Calculated properties

Compound & Symmetry & Functional & Vibrational free energy (50 K) [meV/atom] & Vibrational free energy (100 K) [meV/atom] & Vibrational free energy (200 K) [meV/atom] & Vibrational free energy (298 K) [meV/atom] & Vibrational free energy (600 K) [meV/atom] & Vibrational free energy (1000 K) [meV/atom] \\
\hline
K$_3$PtH$_5$ & P4/mbm & r2SCAN meta-GGA & 108 & 104 & 89 & 68 & -29 & -205 \\